DFT results

Formula & Space group & System & Method & Result \\
\hline
BeHg$_{3}$Te$_{4}$ & I$\bar{4}$2m & temperature: 300 & Boltzmann equation in PET-MAD, on a structure that the potential relaxed and DFT didn't & mean lattice thermal conductivity at 300 K by the Boltzmann equation in a learned potential 1.15 W/(m K); mean lattice thermal conductivity with one isotope of each element at 300 K by the Boltzmann equation in a learned potential 1.15 W/(m K); mean width of the phonons, as a share of their frequency, at 300 K by the Boltzmann equation in a learned potential 4.46 %; share of the lattice thermal conductivity that is tunnelling between modes at 300 K by the Boltzmann equation in a learned potential 7.00 %; share of the heat-carrying phonons' scattering that is by four-phonon collisions at 300 K by the Boltzmann equation in a learned potential 27.2 %; free path beyond which half of the heat is carried at 300 K by the Boltzmann equation in a learned potential 116.5 nm \\
Zn$_{3}$Cs$_{2}$Te$_{4}$ & Ibam & temperature: 300 & Boltzmann equation in PET-MAD, on a structure that the potential relaxed and DFT didn't & mean lattice thermal conductivity at 300 K by the Boltzmann equation in a learned potential 0.68 W/(m K); lattice thermal conductivity in its best direction at 300 K by the Boltzmann equation in a learned potential 0.79 W/(m K); lattice thermal conductivity in its worst direction at 300 K by the Boltzmann equation in a learned potential 0.50 W/(m K); ratio of the best direction's lattice thermal conductivity to the worst's at 300 K by the Boltzmann equation in a learned potential 1.59; mean lattice thermal conductivity with one isotope of each element at 300 K by the Boltzmann equation in a learned potential 0.69 W/(m K); mean width of the phonons, as a share of their frequency, at 300 K by the Boltzmann equation in a learned potential 3.10 % \\
ZnCdCaAs$_{2}$ & P2$_{1}$/m & temperature: 300 & Boltzmann equation in PET-MAD, on a structure that the potential relaxed and DFT didn't & mean lattice thermal conductivity at 300 K by the Boltzmann equation in a learned potential 2.26 W/(m K); lattice thermal conductivity in its best direction at 300 K by the Boltzmann equation in a learned potential 2.55 W/(m K); lattice thermal conductivity in its worst direction at 300 K by the Boltzmann equation in a learned potential 1.93 W/(m K); ratio of the best direction's lattice thermal conductivity to the worst's at 300 K by the Boltzmann equation in a learned potential 1.32; mean lattice thermal conductivity with one isotope of each element at 300 K by the Boltzmann equation in a learned potential 2.27 W/(m K); mean width of the phonons, as a share of their frequency, at 300 K by the Boltzmann equation in a learned potential 3.16 % \\
PdZn$_{2}$O$_{3}$ & P$\bar{4}$m2 & temperature: 300 & Boltzmann equation in PET-MAD, on a structure that the potential relaxed and DFT didn't & mean lattice thermal conductivity at 300 K by the Boltzmann equation in a learned potential 29.57 W/(m K); lattice thermal conductivity in its best direction at 300 K by the Boltzmann equation in a learned potential 34.17 W/(m K); lattice thermal conductivity in its worst direction at 300 K by the Boltzmann equation in a learned potential 20.38 W/(m K); ratio of the best direction's lattice thermal conductivity to the worst's at 300 K by the Boltzmann equation in a learned potential 1.68; mean lattice thermal conductivity with one isotope of each element at 300 K by the Boltzmann equation in a learned potential 32.29 W/(m K); mean width of the phonons, as a share of their frequency, at 300 K by the Boltzmann equation in a learned potential 0.59 % \\
rhombohedral Al4C3 & R-3m & temperature: 300 & Boltzmann equation in PET-MAD, on a structure that the potential relaxed and DFT didn't & mean lattice thermal conductivity at 300 K by the Boltzmann equation in a learned potential 29.64 W/(m K); lattice thermal conductivity in its best direction at 300 K by the Boltzmann equation in a learned potential 30.36 W/(m K); lattice thermal conductivity in its worst direction at 300 K by the Boltzmann equation in a learned potential 28.20 W/(m K); ratio of the best direction's lattice thermal conductivity to the worst's at 300 K by the Boltzmann equation in a learned potential 1.08; mean lattice thermal conductivity with one isotope of each element at 300 K by the Boltzmann equation in a learned potential 29.69 W/(m K); mean width of the phonons, as a share of their frequency, at 300 K by the Boltzmann equation in a learned potential 1.10 % \\
Rh2WO6 & P42/mnm & temperature: 300 & Boltzmann equation in PET-MAD, on a structure that the potential relaxed and DFT didn't & mean lattice thermal conductivity at 300 K by the Boltzmann equation in a learned potential 21.81 W/(m K); lattice thermal conductivity in its best direction at 300 K by the Boltzmann equation in a learned potential 23.58 W/(m K); lattice thermal conductivity in its worst direction at 300 K by the Boltzmann equation in a learned potential 18.27 W/(m K); ratio of the best direction's lattice thermal conductivity to the worst's at 300 K by the Boltzmann equation in a learned potential 1.29; mean lattice thermal conductivity with one isotope of each element at 300 K by the Boltzmann equation in a learned potential 21.96 W/(m K); mean width of the phonons, as a share of their frequency, at 300 K by the Boltzmann equation in a learned potential 0.92 % \\
Lu2Sn2O7 & Fd-3m & temperature: 300 & Boltzmann equation in PET-MAD, on a structure that the potential relaxed and DFT didn't & mean lattice thermal conductivity at 300 K by the Boltzmann equation in a learned potential 3.02 W/(m K); lattice thermal conductivity in its best direction at 300 K by the Boltzmann equation in a learned potential 3.02 W/(m K); lattice thermal conductivity in its worst direction at 300 K by the Boltzmann equation in a learned potential 3.02 W/(m K); ratio of the best direction's lattice thermal conductivity to the worst's at 300 K by the Boltzmann equation in a learned potential 1.00; mean lattice thermal conductivity with one isotope of each element at 300 K by the Boltzmann equation in a learned potential 3.03 W/(m K); mean width of the phonons, as a share of their frequency, at 300 K by the Boltzmann equation in a learned potential 3.49 % \\
SnGaKP$_{2}$ & P6$_{3}$mc & temperature: 300 & Boltzmann equation in PET-MAD, on a structure that the potential relaxed and DFT didn't & mean lattice thermal conductivity at 300 K by the Boltzmann equation in a learned potential 7.00 W/(m K); lattice thermal conductivity in its best direction at 300 K by the Boltzmann equation in a learned potential 9.28 W/(m K); lattice thermal conductivity in its worst direction at 300 K by the Boltzmann equation in a learned potential 2.43 W/(m K); ratio of the best direction's lattice thermal conductivity to the worst's at 300 K by the Boltzmann equation in a learned potential 3.82; mean lattice thermal conductivity with one isotope of each element at 300 K by the Boltzmann equation in a learned potential 7.30 W/(m K); mean width of the phonons, as a share of their frequency, at 300 K by the Boltzmann equation in a learned potential 1.15 % \\